{"compound": "MnNi8Cu2", "space_group": "C2/m", "method": "HSE06", "remark": "another spin order may be lower", "total spin moment [μB/formula unit]": 10.31}
{"compound": "CdPtO2(OH)2", "space_group": "P21/c", "method": "r2SCAN+rVV10", "magnetic moment [μB/formula unit]": 0.00}